DFT results

| Formula | Space group | Functional | Result |
|---|---|---|---|
| Hf3MoRu2 | P4/mmm | WC | volume of the unit cell 102.0 Å³; number of atoms in the cell 6 |
| CaPbBi2Mn4Al2O16 | Pm | r2SCAN+rVV10 | volume of the unit cell 312.5 Å³; number of atoms in the cell 26 |
| WReS2Se2 | P3m1 | PBE+D3(BJ) | volume of the unit cell 109.9 Å³; number of formula units Z 1 |
| V2MoGe2 | P4/mbm | AM05 | volume of the unit cell 141.1 Å³; number of formula units Z 2; volume per atom 14.11 Å³ |